Computed values

PBEsol gives Pb2SeTe in Imma a relative energy E_rel (reference: P4/mmm ordering) of -14.16 meV per atom.